Computed values

| formula | symmetry | theory | heat of formation [eV atom⁻¹] |
|---|---|---|---|
| Pb2SnMg2Se5 | I4mm | MACE-MPA-0 (machine-learned potential) | -0.73 |